DFT results

With r²SCAN+U+rVV10, we obtain for monoclinic TiSe$_2$O$_5$ (space group C2/c, #15) an E$_f$ of -1.66 eV/atom.
Calculations on SrCaPd2Zn (space group Imm2) with r²SCAN+rVV10 yield an E$_f$ of -0.63 eV/atom.
With r2SCAN, we obtain for monoclinic Y$_4$Al$_2$O$_9$ an E$_f$ of -3.71 eV/atom.
Calculations on In3Ga2B2P7 (space group R3m) with PBEsol yield an E$_f$ of -0.02 eV/atom.
With r²SCAN+rVV10, we obtain for triclinic C$_{18}$H$_{14}$BrN (space group P1, #1) an E$_f$ of 0.06 eV/atom.
With r2SCAN, we obtain for Ni2TiAl (space group Fm-3m) an E$_f$ of -0.64 eV/atom.
With MS2, we obtain for tetragonal K$_2$Rb$_2$SSe (space group P4mm, #99) an E$_f$ of -1.03 eV/atom.
Calculations on monoclinic RhSbS$_3$ (space group P2$_1$/m, #11) with r²SCAN+rVV10 yield an E$_f$ of -0.41 eV/atom.
With RPA@r²SCAN, we obtain for rhombohedral AlGaS$_3$ (space group R3m, #160) an E$_f$ of -1.07 eV/atom.
With r²SCAN+rVV10, we obtain for SrMg6Zn2 (space group P4/mmm) an E$_f$ of -0.10 eV/atom.
Calculations on Nb4ZnGe (space group P4/mcc) with r2SCAN yield an E$_f$ of -0.24 eV/atom.
With r²SCAN+rVV10, we obtain for orthorhombic Sn$_3$Se$_4$ (space group Pbam, #55) an E$_f$ of -0.43 eV/atom.
With PBEsol, we obtain for rhombohedral Y$_5$Mn$_3$Sb$_8$ (space group R$\bar{3}$m, #166) an E$_f$ of -0.52 eV/atom.
With r2SCAN, we obtain for orthorhombic CaPdGa$_2$Si (space group Cmcm, #63) an E$_f$ of -0.63 eV/atom.
With PBEsol+D3(BJ), we obtain for orthorhombic BaPb$_3$O$_4$ (space group Cmmm, #65) (remark: doubtful: it includes the strain energy of another functional's geometry) an E$_f$ of -1.50 eV/atom.
With PBEsol, we obtain for rhombohedral Cd$_3$Be$_2$S$_4$Te (space group R3m, #160) an E$_f$ of -0.62 eV/atom.